DFT results

HfNb3C4 [Cmmm, #65] was studied in r2SCAN meta-GGA, where its reflectivity (450 nm) equals 34 %, its reflectivity (550 nm) equals 35 %, its reflectivity (633 nm) equals 43 % and its reflectivity (650 nm) equals 45 %.
BaGaGe [P63/mmc, #194] was studied in r2SCAN meta-GGA, where its reflectivity (450 nm) equals 40 %, its reflectivity (550 nm) equals 42 %, its reflectivity (633 nm) equals 42 % and its reflectivity (650 nm) equals 41 %.
Within r2SCAN meta-GGA, BaBe13 [Fm-3c] is found to have a reflectivity (450 nm) of 45 %, a reflectivity (550 nm) of 44 %, a reflectivity (633 nm) of 50 % and a reflectivity (650 nm) of 50 %.
Zr3TaSi2 [Fmm2] was studied in r2SCAN meta-GGA, where its reflectivity (450 nm) equals 50 %, its reflectivity (550 nm) equals 51 %, its reflectivity (633 nm) equals 55 % and its reflectivity (650 nm) equals 56 %.
Within r2SCAN meta-GGA, LaRh6GeSi3 [P-6m2, #187] is found to have a reflectivity (450 nm) of 49 %, a reflectivity (550 nm) of 52 %, a reflectivity (633 nm) of 56 % and a reflectivity (650 nm) of 57 %.
ScHf3Fe4 [R-3m] was studied in r2SCAN meta-GGA, where its reflectivity (450 nm) equals 50 %, its reflectivity (550 nm) equals 48 %, its reflectivity (633 nm) equals 56 % and its reflectivity (650 nm) equals 56 %.
Within r2SCAN meta-GGA, Cu15Zn4Ge [P4/mmm, #123] is found to have a reflectivity (450 nm) of 50 %, a reflectivity (550 nm) of 71 %, a reflectivity (633 nm) of 82 % and a reflectivity (650 nm) of 84 %.
Within r2SCAN meta-GGA, La3Rh4Ge4 [I-43m, #217] is found to have a reflectivity (450 nm) of 48 %, a reflectivity (550 nm) of 48 %, a reflectivity (633 nm) of 49 % and a reflectivity (650 nm) of 51 %.
Within r2SCAN meta-GGA, SrPd2Sn2 [P21/m] is found to have a reflectivity (450 nm) of 45 %, a reflectivity (550 nm) of 65 %, a reflectivity (633 nm) of 71 % and a reflectivity (650 nm) of 72 %.
BaRh2P2 [I4/mmm, #139] was studied in r2SCAN meta-GGA, where its reflectivity (450 nm) equals 33 %, its reflectivity (550 nm) equals 33 %, its reflectivity (633 nm) equals 39 % and its reflectivity (650 nm) equals 40 %.
Ta4NbMn [P4/mmm] was studied in r2SCAN meta-GGA, where its reflectivity (450 nm) equals 55 %, its reflectivity (550 nm) equals 57 %, its reflectivity (633 nm) equals 58 % and its reflectivity (650 nm) equals 58 %.
Within r2SCAN meta-GGA, Mg5Ir2AgIn2 [P4/mbm] is found to have a reflectivity (450 nm) of 56 %, a reflectivity (550 nm) of 62 %, a reflectivity (633 nm) of 64 % and a reflectivity (650 nm) of 64 %.
Within r2SCAN meta-GGA, YbSiO3 [Pm-3m, #221] is found to have a reflectivity (450 nm) of 15 %, a reflectivity (550 nm) of 14 %, a reflectivity (633 nm) of 14 % and a reflectivity (650 nm) of 14 %.
MgPdPtCu [Pmmm, #47] was studied in r2SCAN meta-GGA, where its reflectivity (450 nm) equals 60 %, its reflectivity (550 nm) equals 61 %, its reflectivity (633 nm) equals 57 % and its reflectivity (650 nm) equals 57 %.
BaIn4 [C2/m, #12] was studied in r2SCAN meta-GGA, where its reflectivity (450 nm) equals 65 %, its reflectivity (550 nm) equals 62 %, its reflectivity (633 nm) equals 60 % and its reflectivity (650 nm) equals 61 %.
AgIn3Bi2 [Cmcm, #63] was studied in r2SCAN+rVV10, where its reflectivity (450 nm) equals 76 %, its reflectivity (550 nm) equals 75 %, its reflectivity (633 nm) equals 75 % and its reflectivity (650 nm) equals 75 %.